Within optB86b-vdW, BiIn2Se (R-3m, no. 166) is found to have a theoretical band gap Eg of 0.00 eV.